When CsMgH$_3$ (Pmmn) is calculated with r²SCAN shifted to the HSE06 gap, the photon energy at which the direct absorption coefficient reaches 1 μm⁻¹ is 4.59 eV, the calculated blueshift of the absorption onset from the bandgap is 0.64 eV, the photon energy at which the direct absorption coefficient reaches 10 μm⁻¹ is 5.24 eV, the coefficient of direct absorption for 589 nm light is 0.00 per μm and the maximum theoretical PV efficiency for a 0.5-micrometer-thick absorber (direct absorption only) is 0.0 %.
When Ba$_2$GeTe$_2$Se$_2$ (P2$_1$/m) is calculated with HSE06 hybrid DFT, the calculated smallest direct gap is 1.44 eV.
When an AgCd$_2$GaS$_4$(010)/CaZn$_2$P$_2$(0001) junction is calculated with r²SCAN+rVV10, the ideal work of separation is 0.918 J/m2, the smallest cross-interface atomic separation is 2.35 Å and the potential step due to the interface dipole is 0.747 eV.
When CaHf$_2$P$_3$ (P$\bar{3}$m1) is calculated with r2SCAN meta-GGA, the shear modulus of elasticity is 73.7 GPa, the Young's modulus (Y) is 179 GPa, the Poisson's ratio ν is 0.22, the ρ is 6.86 g/cm^3, the incompressibility K is 106 GPa and the universal anisotropy index (5G_V/G$_R$ + K$_V$/K$_R$ − 6) is 0.57.
We ran r2SCAN meta-GGA on Sc$_5$SbSe$_5$ (C2/m) and found that its unscreened Drude plasma energy is 3.31 eV, its lowest unscreened intraband plasma energy over electric-field directions is 2.90 eV, its energy of the lowest-lying plasmon is 17.72 eV, its solar absorptance α$_s$ (opaque) is 66 %, its visible light transmittance of a 10 nm film is 58 % and its hyperbolic bandwidth is 0.00 eV.
When Sr$_{\mathrm{Zr}}$–Si$_{\mathrm{Zr}}$ in monoclinic ZrO$_2$ (P2$_1$/c) is calculated with r2SCAN meta-GGA (remark: a level of Si_Zr–Sr_Zr may be missing), the metastable (-/2-) double acceptor level above the valence band is 0.84 eV.
When Hg$_3$Zn$_3$Se$_4$Te$_2$ (Cm) (at 2 gigapascals) is calculated with r2SCAN meta-GGA, the frequency of the lowest Γ-point optical mode (negative values denote imaginary frequencies) is 12.74 cm⁻¹.
When Mg$_8$RhGa$_2$ (C2/m) is calculated with r2SCAN meta-GGA, the minimum magnesium–rhodium bond distance d$_{min}$ is 2.65 Å and the minimum magnesium–gallium bond distance d$_{min}$ is 2.79 Å.
We ran r2SCAN meta-GGA on Ba3Ag2In9 (Immm) and found that its imaginary dielectric function ε$_2$ (interband only) at 0.5 eV is 63, its imaginary dielectric function ε$_2$ (interband only) at 0.75 eV is 43, its imaginary dielectric function ε$_2$ (interband only) at 1 eV is 40, its imaginary dielectric function ε$_2$ (interband only) at 1.25 eV is 40, its imaginary dielectric function ε$_2$ (interband only) at 1.5 eV is 32 and its imaginary dielectric function ε$_2$ (interband only) at 2 eV is 25.
When the neutral point defect Va$_{\mathrm{Sc}}$ in ScVO$_3$ (R$\bar{3}$) (in the scandium-rich limit) is calculated with r2SCAN meta-GGA, the formation enthalpy is 5.76 eV.
We ran r²SCAN+rVV10 on C$_{14}$H$_{10}$BrMnN$_2$O$_3$S (P$\bar{1}$) and found that its energy above the convex hull is 267 meV/atom, its cohesive energy per atom is 5.15 eV per atom and its ρ is 1.91 g/cm^3.
When Sr$_2$FeN$_2$ (C2/m) is calculated with r2SCAN meta-GGA, the mean Fe spin magnetic moment including the spin polarization it induces is 3.2 μB.
When Fm-3m Ag(111) on P2/c Lu2WO6(100) is calculated with r²SCAN+rVV10, the smallest cross-interface atomic separation is 2.36 Å and the potential step due to the interface dipole is 0.462 eV.
We ran r²SCAN+rVV10 on amorphous silicon zirconium boron oxynitride (Zr/(Si+Zr+B) = 0.21, B/(Si+Zr+B) = 0.09, N/(N+O) = 0.16) (remark: a learned potential made the glass) and found that its mass density is 2.99 g/cm^3.
When Fr3Ca2At2Br5 (I4/mmm) is calculated with r²SCAN+rVV10, the energy above the convex hull is 0.0 meV/atom, the ρ is 5.21 g/cm^3 and the heat of formation with spin-orbit effects included is -2.005 eV per atom.
We ran r²SCAN+rVV10 on C$_{12}$H$_{20}$CoN$_6$O$_8$S$_2$ (C2/m) and found that its formation enthalpy is -0.30 eV per atom.
When InTe$_2$Se (P2$_1$/m) is calculated with r²SCAN+SOC (remark: The undoped crystal's own electrons and holes change the coefficient by 10 μV/K or more up to 10²¹ per cm³ at 300 K, up to 10²¹ at 600 K and up to 10²¹ at 900 K, and the second set's often at heavier doping and lower temperature too. Those values, of which some even have their sign reversed, hang on the overlap, and on giving electrons and holes the same relaxation time. r2SCAN can close a real gap), the intrinsic carrier concentration at 300 K is 4.5e+21 per cm³, the intrinsic carrier concentration at 600 K is 4.5e+21 per cm³ and the intrinsic carrier concentration at 900 K is 4.5e+21 per cm³.
We ran r²SCAN+rVV10 on an AgAlTe$_2$(110)/SiC(110) [F$\bar{4}$3m] junction and found that its ideal work of separation is 1.27 J/m2, its smallest cross-interface atomic separation is 1.99 Å and its potential step due to the interface dipole is -0.37 eV.
We ran r2SCAN meta-GGA on Ba$_3$Ca$_2$Ag$_2$ (C2/m) and found that its magnetic moment is 0.04 μB/atom.
When LiYbGaF$_6$ (P$\bar{3}$1c) is calculated with r2SCAN meta-GGA, the EFG asymmetry parameter η at the F site is 0.35.
We ran r2SCAN meta-GGA on Ti4SnC2Se (P-6m2) and found that its DOS at the Fermi level (SOC included) is 0.42 per eV per atom.
We ran r²SCAN+rVV10 on a Bi$_2$O$_2$Te(101)/Ge(111) junction and found that its ideal work of separation is 1.09 J/m2 and its smallest cross-interface atomic separation is 1.82 Å.
We ran r2SCAN meta-GGA on Sr2Pt6GeSi (C2/m) and found that its ratio of absorption cross-section to particle volume for a small sphere suspended in water at wavelengths of 400 to 700 nm is 16 μm²/μm³ and its ratio of absorption cross-section to particle volume for a small sphere suspended in water at wavelengths of 700 to 1350 nm is 5.9 μm²/μm³.
When ZnScNpO$_6$ (P$\bar{3}$1c) is calculated with r2SCAN meta-GGA, the average volume per atom is 12.2 Å^3/atom.
We ran r²SCAN+rVV10 on CsGaZrBr$_6$ (P$\bar{3}$1c) and found that its energy above the convex hull is 92 meV/atom, its cohesive energy per atom is 3.53 eV per atom and its ρ is 3.54 g/cm^3.
When Sc$_2$MnFeIr$_2$Al$_2$ (P$\bar{4}$m2) is calculated with SCAN+rVV10 (remark: doubtful: it includes the strain energy of another functional's geometry), the formation enthalpy is -0.76 eV per atom.
When n-type conduction in MgCd$_2$ZnTe$_4$ (I$\bar{4}$) is calculated with HSE06+SOC, the peak relaxation-time-normalized power factor at 300 K is 1.4 ×10¹⁰ W/(m K² s), the peak relaxation-time-normalized power factor at 600 K is 3.9 ×10¹⁰ W/(m K² s) and the peak relaxation-time-normalized power factor at 900 K is 11 ×10¹⁰ W/(m K² s).
We ran r2SCAN meta-GGA on Sc$_3$Pd$_4$Al$_4$ (Immm) and found that its unscreened Drude plasma energy is 3.90 eV, its lowest unscreened intraband plasma energy over electric-field directions is 3.20 eV, its energy of the lowest-lying plasmon is 13.48 eV, its plasmonic quality factor −ε$_1$/ε$_2$ at 633 nm is 0.40, its solar absorptance α$_s$ (opaque) is 36 % and its visible light transmittance of a 10 nm film is 28 %.
We ran GGA-PBEsol on the neutral point defect H$_{\mathrm{i}}$ in alpha-UO$_3$ (P$\bar{3}$m1) (supercell of 36 atoms) and found that its total spin magnetic moment of the cell is 1 μB and its maximum local spin moment is 0.120 μB.
We ran r²SCAN+rVV10 on a TaAs(103)/TaB$_2$(10$\bar{1}$1) junction and found that its ideal work of separation is 1.75 J/m2, its smallest cross-interface atomic separation is 2.05 Å and its V$_{CPD}$ is 0.38 eV.
We ran r2SCAN meta-GGA on ScCu$_4$Si$_2$ (R$\bar{3}$m) and found that its electric field gradient V$_{zz}$ at Sc is -1.81 ×10²¹ V/m², its EFG asymmetry parameter η at the Sc site is 0.00, its Sc quadrupolar coupling constant C$_Q$ (absolute value) is 9.61 MHz, its frequency of the uppermost Sc NQR line is 2.06 MHz and its electric field gradient V$_{zz}$ at Si is -0.02 ×10²¹ V/m².
We ran r²SCAN+rVV10 on a trigonal SiO$_2$(10$\bar{1}$0)/NiWO$_4$(120) junction and found that its smallest cross-interface atomic separation is 1.57 Å.